At the HSE06 level, Ni2PdZn3 (space group P4/mmm) shows a volume of the conventional unit cell (6 atoms) of 75.65 Å³ and a volume per atom of 12.61 Å³.
According to vdW-DF-cx, PbCuO2 (lead copper oxide) (space group Cmmm, #65) has a volume of the conventional unit cell of 220.6 Å³, a number of formula units Z of 4 and a volume per atom of 13.79 Å³.
At the vdW-DF-cx level, cubic perovskite potassium niobate shows a volume of the conventional unit cell (Z = 1) of 63.80 Å³.
At the PBEsol level, rock salt lithium iodide shows a volume of the conventional unit cell (8 atoms) of 205.6 Å³ and a volume per atom of 25.70 Å³.
According to vdW-DF, Cd2Zn5Te7 (cadmium zinc telluride) (space group R3m, #160) has a volume of the conventional unit cell (hexagonal axes, 42 atoms) of 1424 Å³.
At the MACE-MPA-0 (machine-learned potential) level, K4InGa3S8 (potassium indium gallium sulfide) (space group P1, #1) shows a volume of the conventional unit cell of 436.5 Å³, a number of atoms in the cell of 16 and a volume per atom of 27.28 Å³.
According to PBEsol, Ag2ReO4 (silver rhenium oxide) (space group P3m1, #156) has a volume of the conventional unit cell of 257.3 Å³ and a number of atoms in the cell of 14.
At the MACE-MPA-0 (machine-learned potential) level, Si2GeSn (space group P-4m2) shows a volume of the conventional unit cell (4 atoms) of 98.18 Å³.